DFT results

N10Si7Sr [Pc, monoclinic], silicon antisite on the nitrogen site, Wyckoff position 2a (0.2, 0.16, 0.33) | r2SCAN with HSE06 band edges (remark: further charges may be stable) | transition level above valence band (0/-1) 3.06 eV | transition level below conduction band (0/-1) 2.26 eV